Compound, Space group, Theory, Result
Sr2NiCu, R3m, r²SCAN+rVV10, K0 28 GPa
Nd2(C2O4)(HPO3)2·4H2O, P-1, r²SCAN, "K/G 2.00; longitudinal sound velocity 4.69 km/s; transverse sound velocity 2.57 km/s; mean sound speed 2.87 km/s; ΘD 382 K; κph,min 1.1 W/mK"
Sr2AgZn3Sn4, P-4m2, r²SCAN, electric field gradient Vzz at Sr 1.76 ×10²¹ V/m²; (Vxx − Vyy)/Vzz at the Sr site 0.62; modulus of the strontium nuclear quadrupole coupling e²Qq/h 13.0 MHz; max. NQR freq. (Sr) 2.09 MHz; electric field gradient Vzz at Ag -3.53 ×10²¹ V/m²; (Vxx − Vyy)/Vzz at the Ag site 0.00
K3PtP2, C2/c, r²SCAN+rVV10, N(EF) 0.13 per eV per atom